Q: What does r²SCAN+rVV10 give for S4 Se1 Sn1 Ti2 in P2_1/c, no. 14?
A: The volume of the conventional unit cell (32 atoms) is 692.8 Å³ and the volume per atom is 21.65 Å³.

Task: estimate the r²SCAN+rVV10 result for anti-bixbyite Be3P2.
Answer: volume of the conventional unit cell 1054 Å³ and number of atoms in the cell 80

Q: What does MACE-MPA-0 (machine-learned potential) give for C1 Si1 Ta1 W1 in R3m, no. 160?
A: The volume of the conventional unit cell (hexagonal axes) is 160.4 Å³ and the number of formula units Z is 3.

Task: estimate the PET-MAD-S 1.6 (machine-learned potential) result for In1 Lu1 Ru2 Y2 in I4/mmm, no. 139.
Answer: volume of the conventional unit cell (24 atoms) 509.7 Å³